Compound & Symmetry & System & lab value & Method & Remark & Result \\
\hline
C$_8$H$_2$I$_3$NO$_4$Pb & P3$_1$, no. 144 & - & - & r²SCAN+rVV10 & - & CBM effective mass 1.20 m_0 \\
Mg2MnCr3S8 & R-3m & - & - & DFT-HSE06 & - & calculated bandgap E$_g$ for a single spin orientation 2.97 eV \\
UICl2 & Cmcm & - & - & r²SCAN+rVV10 & - & per-atom electron population of the occupied U(6d) states 1.7; per-atom electron population of the occupied U(5f) states 3.2; barycentre of the filled part of the U 5f band referenced to the valence band edge E$_v$ -0.28 eV; per-atom electron population of the occupied I(5p) states 5.2; barycentre of the filled part of the I 5p band referenced to the valence band edge E$_v$ -2.97 eV; per-atom electron population of the occupied Cl(3p) states 5.3 \\
K2MnO4 & Pnma & j: 0.2, double counting: following, bands: pbesol, kelvin: 600 & - & PBEsol+DMFT at 600 K with J = 0.2 eV & - & relative DMFT spectral weight of the magnetic ions at the poorer gap edge (taken as 0 for no gap or a gap set by a wide band) 0.00 % \\
SnSe₂(0001)/Rb₂PtCl₆(111) & - & - & - & r²SCAN+rVV10 & - & work of interfacial separation 0.23 J/m^2; minimum atom–atom distance between film and substrate 3.46 Å; interface dipole (ID) 0.22 eV \\
3C-SiC & F-43m & F on C's site & - & DD-RSH-CAM & further charges may be stable & luminescence band width at 300 K for capture of an electron by the defect with charge +3 0.29 eV \\
Co$_6$InAs$_4$ & P$\bar{6}$m2, no. 187 & - & - & DFT-r2SCAN & metallic, and in good metals electrons carry most of the heat & Pugh's ratio B/G 2.84; longitudinal elastic wave velocity (v$_l$) 4.94 km s⁻¹; shear-wave speed c$_s$ 2.42 km s⁻¹; Debye velocity 2.72 km s⁻¹; characteristic Debye temperature Θ 342 K; amorphous limit of the lattice thermal conductivity 0.97 W/mK \\
LaY$_3$(BO$_3$)$_4$ & R32, no. 155 & - & - & DFT-r2SCAN & - & highest frozen-ion linear electro-optic coefficient 0.90 pm/V \\
Ba$_2$TaN$_3$ & C2/c, no. 15 & - & - & r²SCAN, at 300 K with vibrations & - & phonon-corrected volume V at 300 K from the r2SCAN meta-GGA 20.51 A^3/atom \\
amorphous Ge10Te48Se42 & - & - & - & r²SCAN with HSE06's shift & a learned potential made the glass & refractive index at 1550 nm 3.587 \\
Rb$_2$Sc$_2$Sb$_2$S & I4/mmm, no. 139 & - & - & r²SCAN+rVV10 & - & avg. Bader vol. (Rb) 31.7 Å3; avg. Bader vol. (Sc) 12.1 Å3; avg. Bader vol. (Sb) 53.7 Å3; avg. Bader vol. (S) 26.2 Å3 \\
Sc$_2$AgZn$_3$ & Pmm2, no. 25 & - & - & DFT-r2SCAN & - & ħω_p 4.59 eV; RMS Fermi velocity 4.92 ×10⁵ m/s; electrical resistivity times electron MFP 12.5 ×10⁻¹⁶ Ω m²; minimum plasma frequency 3.56 eV; maximum plasma energy ħω_p 5.89 eV; figure of merit ρλ along the optimal transport axis 8.22 ×10⁻¹⁶ Ω m² \\
Sc$_3$PdCu$_2$In$_3$ & P$\bar{6}$2m, no. 189 & - & - & DFT-r2SCAN & - & imaginary part of the dielectric constant due to interband transitions at 0.5 eV 30; imaginary part of the dielectric constant due to interband transitions at 0.75 eV 41; imaginary part of the dielectric constant due to interband transitions at 1 eV 27; imaginary part of the dielectric constant due to interband transitions at 1.25 eV 26; imaginary part of the dielectric constant due to interband transitions at 1.5 eV 25; imaginary part of the dielectric constant due to interband transitions at 2 eV 21 \\
Ba$_2$CuMoO$_6$ & C2/m, no. 12 & - & - & DFT-r2SCAN & - & convex hull distance ΔE$_{hull}$ 44 meV/atom; cohesive energy of the solid 5.43 eV atom⁻¹; mass density 6.39 g/cm3 \\
δ-NiIn & Pm-3m & (100) surface, ending in half a plane of Ni over In & - & DFT-r2SCAN & - & surface energy per unit area 1.52 J/m^2 \\
Ti5Au2Al & I4/mmm & - & - & r²SCAN+SOC & - & D(E) averaged from about 0.2 eV below to about 0.2 eV above E$_F$ 0.867 states/eV per atom \\
γ-dicalcium silicate & Pnma, no. 62 & (010)-oriented surface & - & DFT-r2SCAN & - & surface energy per unit area 1.20 J/m^2 \\
Ni$_2$AuZn & I$\bar{4}$m2, no. 119 & (100)-oriented surface, 5.6 Å thick layer & - & DFT-r2SCAN & - & calculated bandgap energy 0.00 eV \\
Nb7Ge & Pm-3 & - & - & MS-PBEl & - & D(E) averaged from about 0.2 eV below to about 0.2 eV above E$_F$ 0.840 states/eV per atom \\
Y$_2$GeBr$_2$ & P$\bar{3}$m1, no. 164 & - & - & r²SCAN+rVV10 & - & convex hull distance ΔE$_{hull}$ 0.0 meV/atom; cohesive energy of the solid 4.84 eV atom⁻¹; mass density 4.73 g/cm3 \\
CeBi₂MnO₆ (cerium bismuth manganese oxide) & R3, #146 & - & - & r²SCAN+U & - & magnitude of the spin contribution to the manganese magnetic moment in the presence of SOC 4.21 μB; net spin moment μ$_S$ from a spin-orbit calculation 4.99 μB per formula unit \\
Cs$_2$TcP$_2$ & Ibam, no. 72 & - & - & r²SCAN+rVV10 & - & principal EFG component V$_{zz}$ at the Cs site -8.33 ×10²¹ V/m²; electric field gradient asymmetry η at the cesium nucleus 0.21; magnitude of C$_Q$(Cs) 0.691 MHz; highest Cs NQR frequency 0.147 MHz; principal EFG component V$_{zz}$ at the Tc site -7.39 ×10²¹ V/m²; electric field gradient asymmetry η at the technetium nucleus 0.20 \\
Imma Zn2SnO4(001) [spinel (100)] on Fd-3m ZnRh2O4(100) & - & - & - & r²SCAN+rVV10 & - & work of interfacial separation 1.83 J/m^2; minimum atom–atom distance between film and substrate 1.87 Å; interface dipole (ID) -0.76 eV \\
CdZn4S2Se3 & R3m & +2.4% biaxial strain in the (0001) plane & - & DFT-HSE06 & - & volume 23.6 A^3/atom \\
Pt$_8$CrO$_4$(SO$_4$)$_7$ & P$\bar{4}$, no. 81 & (103)-oriented surface, spin-unpolarized & - & DFT-r2SCAN & may be polar & surface energy per unit area 0.75 J/m^2 \\
PdAg & Pmmn, no. 59 & - & - & MS1 & - & Fermi-surface average of v$_F$ 4.008 10⁵ m/s \\
SrScIrO$_6$ & P312, no. 149 & temperature: 600 K & - & DFT-r2SCAN & - & frequency below which phonons contribute 50% of κ$_L$ 53 cm-1; frequency below which phonons contribute 90% of κ$_L$ 239 cm-1 \\
L12 Mn$_3$Ge & Pm$\bar{3}$m, no. 221 & ε$_{biax}$ = +1.6% in the (111) plane & unstrained Mn3Ge (D0_22, I4/mmm): saturation moment per atom 0.23 μB (298 K, composition Mn3.4Ge) & WC & - & total magnetic moment per atom 1.79 μB/atom \\
Zn2SnO4 & P4122 & Zn on Sn's site & - & DFT-HSE06 & - & ε(-/2-) − E$_v$ 1.49 eV; E$_c$ − ε(-/2-) 1.83 eV \\
YOsAl & Imma, no. 74 & (001)-oriented surface & - & DFT-r2SCAN & - & surface energy per unit area 1.59 J/m^2 \\
ordered Sn$_{0.5}$Ge$_{0.5}$ & Pmma, no. 51 & - & - & DFT-PBEsol & metallic, and in good metals electrons carry most of the heat; the lattice part leaves out scattering by electrons, so may be too high & min. optical phonon freq. at Γ (imag. as negative) 45.44 cm-1; average lattice thermal conductivity at 300 K 16.12 W/mK; κ$_l$,avg (300 K, no isotope scattering) 16.91 W/mK \\
Rb$_4$KPu$_3$O$_{12}$ & Im$\bar{3}$m, no. 229 & - & - & DFT-r2SCAN & - & mass density 6.49 g/cm3 \\